First-principles data

Within HSE06 hybrid DFT, substitutional As complexed with substitutional Ge (AsSi–GeSi) in diamond cubic Si is found to have a pair binding energy (p-type limit, E$_F$ = E$_v$, positive means attraction) of 0.01 eV, a pair binding energy (E$_F$ = E$_v$ + E$_g$/2, positive means attraction) of 0.01 eV, a pair binding energy (n-type limit, E$_F$ = E$_c$, positive means attraction) of 0.01 eV and a pair binding energy (neutral defects, positive means attraction) of 0.01 eV. A F atom occupying a C lattice site complexed with a P atom occupying a C lattice site (FC–PC) in 4H-SiC was studied in HSE06 hybrid DFT (remark: F_C–P_C(+4) may not be converged), where its pair binding energy (F$_{\mathrm{C}}$[3+] + P$_{\mathrm{C}}$[+] → (F$_{\mathrm{C}}$–P$_{\mathrm{C}}$)[4+], positive means attraction) equals -1.16 eV. Within r2SCAN meta-GGA, a Ta atom occupying a Hf lattice site complexed with an interstitial H atom (Ta$_{\mathrm{Hf}}$–H$_{\mathrm{i}}$) in polar orthorhombic HfO$_2$ in Pca2$_1$ (remark: some electrons of Ta_Hf–H_i(-5) may be the host's own; some electrons of Ta_Hf(-4) may be the host's own) is found to have a pair binding energy (Ta$_{\mathrm{Hf}}$[4−] + H$_{\mathrm{i}}$[−] → (Ta$_{\mathrm{Hf}}$–H$_{\mathrm{i}}$)[5−], positive means attraction) of 0.10 eV. Within HSE06 hybrid DFT, an Al atom occupying a Zr lattice site complexed with an Y atom occupying a Hf lattice site (AlZr–YHf) in ordered Hf$_{0.5}$Zr$_{0.5}$O$_2$ in Pc (modeled as an ordered alloy) is found to have a pair binding energy (Al$_{\mathrm{Zr}}$[0] + Y$_{\mathrm{Hf}}$[0] → (Al$_{\mathrm{Zr}}$–Y$_{\mathrm{Hf}}$)[0], positive means attraction) of 1.34 eV and a pair binding energy (Al$_{\mathrm{Zr}}$[−] + Y$_{\mathrm{Hf}}$[−] → (Al$_{\mathrm{Zr}}$–Y$_{\mathrm{Hf}}$)[2−], positive means attraction) of -0.01 eV.